Crystal, Space group, Method, Result
Ti₂CrIr, Fm3̄m, DFT-PBEsol, net moment 0.60 μB/formula unit
MgHfF₆, Fm3̄m, DFT-HSE06, total magnetic moment 0.00 μB per formula unit